Compound	Space group	Case	Functional	Remark	Result
In3SbS6	P21/m, #11	-	r2SCAN + SOC	-	σ/τ in the direction of maximum conductivity at zero doping and T = 900 K 0.00027 ×10¹⁸ per Ω m s; undoped σ/τ along the second-best conducting axis at 900 K 9.4e-05 ×10¹⁸ per Ω m s; undoped electrical conductivity over relaxation time along the third principal axis at 900 K 8.9e-05 ×10¹⁸ per Ω m s
SnCdTl2Te4	I-42m, #121	-	r2SCAN+rVV10 and r2SCAN	-	maximum e_33 over all directions 0.22 C/m2; longitudinal piezoelectric d constant maximised over direction 7.1 pC/N; max. shear d coefficient 14.6 pC/N; abs(d_h) 0.0 pC/N; largest longitudinal open-circuit electric field per unit uniaxial stress 28.4 mV m/N; (k_t²)_max 0.4 %
Sn3PdRh5	P63/mcm, #193	-	r²SCAN	-	principal EFG component V_zz at the Pd site -1.59 ×10²¹ V/m²; η_Q(Pd) 0.00; Pd NQCC (absolute value) 25.4 MHz; highest zero-field quadrupole resonance frequency of the Pd nuclei 7.61 MHz; principal EFG component V_zz at the Sn site 12.1 ×10²¹ V/m²; η_Q(Sn) 0.18
LaSrLiS3	Pnma, #62	-	r²SCAN	-	energy above the convex hull 0.0 meV/atom; crystal binding energy relative to isolated atoms 4.95 eV/atom; density ρ 3.98 g/cm3
CoZnBa2O2Te2	P3m1, #156	-	r2SCAN+rVV10 shifted to the HSE06 gap	-	theoretical offset of the absorption onset above the band gap 0.28 eV; optical absorption edge at 10 μm⁻¹ (direct transitions only) 3.38 eV; direct absorption coefficient at 589 nm 0.00 per μm; ideal PCE at 0.5 μm absorber thickness (direct transitions only) 8.2 %
RbCa(CO3)F	P-62m	-	r²SCAN	-	pressure derivative of the band gap 60.2 meV/GPa; theoretical ∂E_g/∂(ln V) -3.32 eV; theoretical rate of change of the minimum vertical gap with the natural logarithm of volume -3.32 eV; hydrostatic bulk modulus 55.1 GPa
InSrAsO	P63mc, #186	-	r²SCAN	-	α_e 0.556; stabilisation energy of the electron polaron 19 meV; electron-polaron mass m_pol 0.15 m_0; dimensionless Fröhlich hole–phonon coupling constant 1.07; hole polaron binding energy 38 meV
chalcopyrite-type ZnGeP2	-	Zn vacancy (V_Zn)	r2SCAN with HSE06 band edges	further charges may be stable	N_unpaired (q = +1) 1; N_unpaired (q = -2) 0.00
Ni2MgAsO6	P1, #1	-	r2SCAN+U	-	principal EFG component V_zz at the Mg site 0.60 ×10²¹ V/m²; η_Q(Mg) 0.28; Mg NQCC (absolute value) 2.90 MHz; highest zero-field quadrupole resonance frequency of the Mg nuclei 0.858 MHz; principal EFG component V_zz at the As site 3.91 ×10²¹ V/m²; η_Q(As) 0.25
CdZnTe2 (110)–Ir interface	-	-	r2SCAN with HSE06 band edges	this method failed a lab check: a barrier's change between two contacts on one III–V crystal; this method failed a lab check: a barrier's change between two nitrides or other such compounds on Si or Ge	n-type SBH 0.634 eV; p-type SBH 0.843 eV
SnGa2Pt2RhY3	Amm2, #38	-	r²SCAN	-	Y 4d PDOS at E_F (states/eV/Y atom) 0.77; Rh 4d PDOS at E_F (states/eV/Rh atom) 0.55; Pt 5d PDOS at E_F (states/eV/Pt atom) 0.17; Ga 4s PDOS at E_F (states/eV/Ga atom) 0.027; Ga 4p PDOS at E_F (states/eV/Ga atom) 0.73; Sn 5s PDOS at E_F (states/eV/Sn atom) 0.028
MoTaSe	P4/nmm, #129	-	optB86b-vdW	-	volume 18.3 A^3/atom